Task: estimate the r2SCAN+rVV10 result for CmOAt in P4/nmm.
Answer: depth of the monolayer conduction band minimum below the vacuum level 2.91 eV, monolayer thickness between outermost atomic centers 6.25 Å, layer strain upon isolation from the bulk 0.0 %, repeat distance per layer in the bulk 9.50 Å and shortest interlayer contact 4.34 Å

Q: What does r2SCAN+U+rVV10 give for FePdCl5 in C2/c?
A: The depth of the monolayer conduction band minimum below the vacuum level is 6.33 eV, the monolayer thickness between outermost atomic centers is 5.43 Å, the repeat distance per layer in the bulk is 5.72 Å and the shortest interlayer contact is 3.27 Å.

Task: estimate the r2SCAN+rVV10 result for Cu2TeCl6 in R-3.
Answer: depth of the monolayer conduction band minimum below the vacuum level 4.38 eV, monolayer thickness between outermost atomic centers 2.97 Å, layer strain upon isolation from the bulk 0.4 %, repeat distance per layer in the bulk 5.93 Å and shortest interlayer contact 3.62 Å